First-principles data

compound, space group, method, result
monoclinic Ir4Co8NiPt, C2, DFT-r2SCAN, volume of the conventional unit cell (Z = 2) 349.7 Å³; volume per atom 12.49 Å³
trigonal GaSc2N3, P-3m1, DFT-r2SCAN, volume of the conventional unit cell (Z = 1) 64.67 Å³; volume per atom 10.78 Å³
orthorhombic TiTa2C2, Immm, DFT-HSE06, volume of the conventional unit cell 126.2 Å³; number of formula units Z 2
trigonal BaGaSnH, P3m1, PET-OMAD-S (machine-learned potential), volume of the conventional unit cell (4 atoms) 92.66 Å³; volume per atom 23.16 Å³